Calculated properties

According to TM, SrRuP in #129 ((001) in-plane biaxial strain of -1.6%) has a volume of 23.3 Å³/atom.
According to HSE06, SrAuAs in #187 ((0001) in-plane biaxial strain of -2.4%) has a volume of 24.2 Å³/atom.
According to r²SCAN, ZrNbSi in #46 has a volume of 17.7 Å³/atom.
At the r2SCAN+rVV10 level, Rb2CuAs in #63 shows a volume of 30.2 Å³/atom.